Al5As4Sb [I-4], +0.75% strain applied along the [001] axis; vdW-DF2; mean electron mass 0.07 m_e
P21/c MoO2(10-1) on Cmce BaSiN2(010); r2SCAN+rVV10 with HSE06 band edges (remark: this method failed a lab check: a barrier's change between two metals on one substrate); electron barrier 3.72 eV; hole barrier 0.42 eV